DFT results

compound & space group & system & method & phonon frequency below which 50% of the heat is carried [cm⁻¹] & phonon frequency below which 90% of the heat is carried [cm⁻¹] \\
\hline
YCu2O4 & C2/c & at 300 K & r2SCAN & 75 & 168 \\
Ag2Cr2S6Sb & C2/m, monoclinic & temperature: 300 K & r2SCAN & 69 & 157 \\
BaO3Pt & P63mc, hexagonal & temperature: 600 K & r2SCAN & 158 & 306 \\
Sr3Fe2O5Br2 & I4/mmm & at 300 K & r2SCAN+U+rVV10 & 68 & 313 \\
Ca2CoNbO6 & P21/c & at 300 K & r2SCAN+U & 80 & 253 \\
B2Na2O7Y2 & P21/c, monoclinic & temperature: 300 K & r2SCAN & 51 & 227 \\
Ca2Sb2Sr & P-3m1, trigonal & temperature: 600 K & r2SCAN+rVV10 & 46 & 83 \\
AsCa & P-62m, hexagonal & temperature: 600 K & r2SCAN+rVV10 & 56 & 133 \\
cinnabar-type HgO & - & temperature: 300 K & r2SCAN+rVV10 & 47 & 205 \\
CsCl-type AlIr & - & temperature: 300 K & r2SCAN & 117 & 153 \\
GeNi8Si7 & P-1, triclinic & temperature: 600 K & r2SCAN & 73 & 137 \\
YBiSe3 & P21/m & at 300 K & r2SCAN+rVV10 & 24 & 100 \\
Ag2AlAuF6 & C2/m, monoclinic & temperature: 300 K & r2SCAN & 40 & 213 \\
Rb2Li14Pb3O14 & Immm & at 300 K & r2SCAN & 42 & 195 \\
Hf2N2Se & P-3m1, trigonal & temperature: 300 K & r2SCAN & 99 & 175 \\
Al3AsSe3 & Cm, monoclinic & temperature: 600 K & r2SCAN+rVV10 & 52 & 118 \\
La2Hf2O5S2 & I4/mmm & at 300 K & r2SCAN & 61 & 197 \\
stetindite (CeO4Si) & - & temperature: 300 K & r2SCAN & 77 & 202 \\
FeMgO12P4 & C2/c, monoclinic & temperature: 600 K & r2SCAN+U & 68 & 504 \\
Gd3ONSe2 & C2/m & at 600 K & r2SCAN & 49 & 149 \\
AuCrSe3Sn & Cmcm, orthorhombic & temperature: 300 K & r2SCAN & 28 & 109 \\
LaNiO6RuSr & Pc, monoclinic & temperature: 300 K & r2SCAN+U & 51 & 171 \\
F6MoW & R-3, rhombohedral & temperature: 300 K & r2SCAN+U & 51 & 132 \\
KPS4Sn & P21/c, monoclinic & temperature: 300 K & r2SCAN & 22 & 109 \\
O5Te2Ti2Y2 & I4/mmm, tetragonal & temperature: 300 K & r2SCAN+rVV10 & 54 & 288 \\
MgSSeZn & P3m1, trigonal & temperature: 300 K & r2SCAN & 51 & 133 \\
S2SiSr2Te2 & P21/m, monoclinic & temperature: 600 K & r2SCAN+rVV10 & 31 & 137 \\
B4CuLi6O10 & P-1, triclinic & temperature: 600 K & r2SCAN & 73 & 340 \\
Co2AlSi2 & P-3m1 & at 300 K & r2SCAN & 110 & 227 \\
AsClCu2O4 & P21/m, monoclinic & temperature: 300 K & r2SCAN & 53 & 177 \\
MgFeV(P2O7)2 & P1 & at 300 K & r2SCAN+U & 60 & 169 \\
ZnInAlO4 & Cmcm & at 300 K & r2SCAN & 66 & 179 \\